| Crystal | Space group | Method | Incompressibility [GPa] |
|---|---|---|---|
| Ca4IrAu | C2/c | r²SCAN | 37 |